First-principles data

hexagonal LaCuSi in No. 194, (10-12)-oriented surface by RPBE => RPBE adsorption energy of OH -1.57 eV, RPBE ΔE_ads(*Cl) -2.29 eV, relative adsorption energy Ead(Cl) − Ead(OH) at the RPBE level -0.716 eV